Calculated properties

## La₂Au₄Zn₃Ge (space group P4̄m2)
DFT (r2SCAN) results
imaginary part of the dielectric constant due to interband transitions at 0.5 eV: 108
imaginary part of the dielectric constant due to interband transitions at 0.75 eV: 61
imaginary part of the dielectric constant due to interband transitions at 1 eV: 44
imaginary part of the dielectric constant due to interband transitions at 1.25 eV: 27
imaginary part of the dielectric constant due to interband transitions at 1.5 eV: 22
imaginary part of the dielectric constant due to interband transitions at 2 eV: 21

## LaPtCuIn₅ (space group Imm2)
DFT (r2SCAN) results
imaginary part of the dielectric constant due to interband transitions at 3 eV: 15
imaginary part of the dielectric constant due to interband transitions at 5 eV: 6.2

## Sr₂Zn₃Al (space group Fmmm)
DFT (r2SCAN) results
imaginary part of the dielectric constant due to interband transitions at 3 eV: 5.3
imaginary part of the dielectric constant due to interband transitions at 5 eV: 3.6

## MgAg3Au2 (space group Cmmm)
DFT (r2SCAN) results
imaginary part of the dielectric constant due to interband transitions at 0.5 eV: 110
imaginary part of the dielectric constant due to interband transitions at 0.75 eV: 51
imaginary part of the dielectric constant due to interband transitions at 1 eV: 19
imaginary part of the dielectric constant due to interband transitions at 1.25 eV: 9.7
imaginary part of the dielectric constant due to interband transitions at 1.5 eV: 6.0
imaginary part of the dielectric constant due to interband transitions at 2 eV: 4.1

## SrCaAl2 (space group Cmcm)
DFT (r2SCAN) results
imaginary part of the dielectric constant due to interband transitions at 3 eV: 5.3
imaginary part of the dielectric constant due to interband transitions at 5 eV: 4.3

## MgTaCoRu (space group F4̄3m)
DFT (r2SCAN) results
imaginary part of the dielectric constant due to interband transitions at 3 eV: 23
imaginary part of the dielectric constant due to interband transitions at 5 eV: 9.9

## WPd₂ (space group Immm)
DFT (r2SCAN) results
imaginary part of the dielectric constant due to interband transitions at 3 eV: 27
imaginary part of the dielectric constant due to interband transitions at 5 eV: 9.0

## Co₃TeO₈ (space group R3̄m)
r²SCAN+U+rVV10 results
imaginary part of the dielectric constant due to interband transitions at 0.5 eV: 10
imaginary part of the dielectric constant due to interband transitions at 0.75 eV: 1.6
imaginary part of the dielectric constant due to interband transitions at 1 eV: 0.87
imaginary part of the dielectric constant due to interband transitions at 1.25 eV: 1.2
imaginary part of the dielectric constant due to interband transitions at 1.5 eV: 1.1
imaginary part of the dielectric constant due to interband transitions at 2 eV: 0.68

## BaAg6Si2 (space group P4/mmm)
DFT (r2SCAN) results
imaginary part of the dielectric constant due to interband transitions at 3 eV: 7.9
imaginary part of the dielectric constant due to interband transitions at 5 eV: 4.9

## LuPd₂Si (space group Pnma)
DFT (r2SCAN) results
imaginary part of the dielectric constant due to interband transitions at 3 eV: 11
imaginary part of the dielectric constant due to interband transitions at 5 eV: 6.8

## LaSc₃Ga₄ (space group Pmma)
DFT (r2SCAN) results
imaginary part of the dielectric constant due to interband transitions at 0.5 eV: 43
imaginary part of the dielectric constant due to interband transitions at 0.75 eV: 41
imaginary part of the dielectric constant due to interband transitions at 1 eV: 33
imaginary part of the dielectric constant due to interband transitions at 1.25 eV: 30
imaginary part of the dielectric constant due to interband transitions at 1.5 eV: 27
imaginary part of the dielectric constant due to interband transitions at 2 eV: 25

## CsLuAgTe₃ (space group Cmcm)
r²SCAN+rVV10 results
imaginary part of the dielectric constant due to interband transitions at 0.5 eV: 16
imaginary part of the dielectric constant due to interband transitions at 0.75 eV: 8.0
imaginary part of the dielectric constant due to interband transitions at 1 eV: 5.0
imaginary part of the dielectric constant due to interband transitions at 1.25 eV: 4.3
imaginary part of the dielectric constant due to interband transitions at 1.5 eV: 2.4
imaginary part of the dielectric constant due to interband transitions at 2 eV: 0.55

## RhTa3S6 (space group P6322)
DFT (r2SCAN) results
imaginary part of the dielectric constant due to interband transitions at 0.5 eV: 24
imaginary part of the dielectric constant due to interband transitions at 0.75 eV: 11
imaginary part of the dielectric constant due to interband transitions at 1 eV: 22
imaginary part of the dielectric constant due to interband transitions at 1.25 eV: 15
imaginary part of the dielectric constant due to interband transitions at 1.5 eV: 14
imaginary part of the dielectric constant due to interband transitions at 2 eV: 6.9

## BaSnGe (space group P6₃/mmc)
DFT (r2SCAN) results
imaginary part of the dielectric constant due to interband transitions at 0.5 eV: 16
imaginary part of the dielectric constant due to interband transitions at 0.75 eV: 13
imaginary part of the dielectric constant due to interband transitions at 1 eV: 13
imaginary part of the dielectric constant due to interband transitions at 1.25 eV: 13
imaginary part of the dielectric constant due to interband transitions at 1.5 eV: 15
imaginary part of the dielectric constant due to interband transitions at 2 eV: 18

## TlCu2S2 (space group I4/mmm)
DFT (r2SCAN) results
imaginary part of the dielectric constant due to interband transitions at 3 eV: 5.2
imaginary part of the dielectric constant due to interband transitions at 5 eV: 3.4

## La₄ZnGaN (space group Cmcm)
DFT (r2SCAN) results
imaginary part of the dielectric constant due to interband transitions at 3 eV: 9.1
imaginary part of the dielectric constant due to interband transitions at 5 eV: 5.7